Calculated properties

ordered NaBr0.5I0.5 (P4/mmm), ordering with P2/m symmetry, 67% of pairs unlike by MACE-MPA-0 (machine-learned potential) => energy per atom referenced to the R-3m atomic arrangement 6.777 meV/atom
Au2SnSb (P4/mmm) by DFT-LDA (remark: doubtful: it includes the strain energy of another functional's geometry) => energy per atom referenced to the R-3m atomic arrangement 1.856 meV/atom
ordered LaAs0.5Sb0.5 (Imma) by HSE06 hybrid DFT (remark: doubtful: it includes the strain energy of another functional's geometry) => energy per atom referenced to the R-3m atomic arrangement 15.68 meV/atom